Computed values

Crystal & Symmetry & Functional & Bulk modulus [GPa] \\
\hline
Al$_{3}$O$_{6}$Y & C2/c & r²SCAN & 171 \\
Hf$_{8}$Pd & I4/mmm & MACE-MPA-0 (machine-learned potential) & 115 \\
Sc4Ir7Ga6 & Im-3m & r²SCAN & 180 \\
tristrontium silicate & P6$_{3}$mc & r²SCAN & 90 \\